Task: estimate the r2SCAN+U result for monoclinic Ra2SrPuO6 [P21/c, No. 14].
Answer: electrons per atom (filled shells, Pu 6d) 1.7, band centre from the valence band top (filled shells, Pu 6d) -3.44 eV, electrons per atom (filled shells, Pu 5f) 4.7, band centre from the valence band top (filled shells, Pu 5f) -2.09 eV, electrons per atom (filled shells, O 2p) 4.9 and band centre from the valence band top (filled shells, O 2p) -2.36 eV

Task: estimate the SevenNet-0 (machine-learned potential) result for tetragonal BaIrGe [P4/nmm, No. 129].
Answer: volume 29 Å³ per atom

Task: estimate the r2SCAN+U result for trigonal RaV2F6 [P-31m, No. 162].
Answer: formation energy -3.3 eV per atom

Q: What does r2SCAN meta-GGA give for hexagonal Nd2Mn3Cu9P7 [P-6, No. 174]?
A: The unscreened plasma energy of free electrons is 1.18 eV, the least unscreened plasma energy over polarisations is 0.87 eV, the lowest plasmon is 17.13 eV, the sunlight absorbed by an opaque piece is 51 %, the daylight through a 10 nm film is 22 % and the width of hyperbolic range is 0.00 eV.